Compound, Symmetry, Functional, Main component Vzz of the EFG tensor at Mg [×10²¹ V/m²], (Vxx − Vyy)/Vzz at the Mg site, Absolute value of the nuclear quadrupole coupling constant of magnesium [MHz], Highest-frequency Mg NQR line [MHz], Main component Vzz of the EFG tensor at Ge [×10²¹ V/m²], (Vxx − Vyy)/Vzz at the Ge site
MgAu5Ge, "P4/mmm, no. 123", DFT (r2SCAN), -0.13, 0.00, 0.618, 0.185, 5.66, 0.00